Calculated properties

| Formula | Space group | Theory | Result |
|---|---|---|---|
| monoclinic V6C5 | #12 | r2SCAN | conventional cell volume (Z = 2) 213.2 Å³; volume per atom 9.690 Å³ |
| half-Heusler MnNiAs | - | r2SCAN | conventional cell volume (Z = 4) 176.3 Å³ |
| orthorhombic Ag1 Li1 | #62 | r2SCAN | conventional cell volume (Z = 4) 129.2 Å³; volume per atom 16.15 Å³ |
| tetragonal Al2 As1 Sb1 | #115 | MS2 | conventional cell volume 104.0 Å³; number of formula units Z 1; volume per atom 26.00 Å³ |
| garnet-type Ca3In2Ge3O12 | - | r²SCANh | conventional cell volume 1987 Å³; number of atoms in the cell 160 |
| orthorhombic Mn7 O16 Ru1 | #65 | r²SCAN+U | conventional cell volume 452.6 Å³; number of formula units Z 2 |
| cubic Ga1 Li1 Pd1 Ti1 | #216 | BEEF-vdW | conventional cell volume (16 atoms) 233.7 Å³ |
| monoclinic Co1 Pd1 Si2 | #4 | MACE-MPA-0 (machine-learned potential) | conventional cell volume (Z = 2) 98.81 Å³ |
| orthorhombic Cu2 Se1 Te2 Ti1 | #36 | BEEF-vdW | conventional cell volume 541.3 Å³; number of atoms in the cell 24 |
| Ag2Se | Pnma | r²SCAN+rVV10 | conventional cell volume (Z = 4) 230.9 Å³ |
| hexagonal Ag1 Au3 Bi1 In1 | #187 | PBE | conventional cell volume (6 atoms) 128.3 Å³ |
| RhCo3 | P-6m2 | SevenNet-0 (machine-learned potential) | conventional cell volume 46.99 Å³; number of formula units Z 1 |
| delta-AuSn | #194 | r2SCAN | conventional cell volume 91.82 Å³; number of formula units Z 2 |
| monoclinic C7 Ge5 Hf1 Si1 | #8 | PBEsol | conventional cell volume (Z = 2) 341.5 Å³; volume per atom 12.20 Å³ |
| V2CGa | P63/mmc | r2SCAN | conventional cell volume 94.24 Å³; number of formula units Z 2 |
| FeZnSn2O6 | R3 | r2SCAN | conventional cell volume (hexagonal axes) 347.0 Å³; number of atoms in the cell 30 |
| rhombohedral Cd1 S2 Zn1 | #160 | PBE | conventional cell volume (hexagonal axes) 275.6 Å³; number of formula units Z 3 |
| monoclinic Bi3 Mg2 Sb1 Si2 | #5 | r2SCAN | conventional cell volume 517.5 Å³; number of formula units Z 2; volume per atom 32.34 Å³ |
| orthorhombic Al3 Mg1 Ni1 Y1 | #63 | PBE | conventional cell volume 438.2 Å³; number of atoms in the cell 24; volume per atom 18.26 Å³ |
| rhombohedral Ca1 Mn1 O2 | #166 | r2SCAN | conventional cell volume (hexagonal axes) 146.0 Å³; number of atoms in the cell 12 |
| Sc3Se2P2 | C2/m | r2SCAN | conventional cell volume (Z = 2) 309.9 Å³ |
| monoclinic palladium diphosphide (PdP2) | #15 | optB88-vdW | conventional cell volume (12 atoms) 207.0 Å³ |
| scheelite strontium tungsten oxide | #88 | r2SCAN | conventional cell volume (Z = 4) 351.8 Å³ |
| trigonal C2 Pb1 Si2 Sn1 | #156 | PBEsol | conventional cell volume 103.7 Å³; number of atoms in the cell 6 |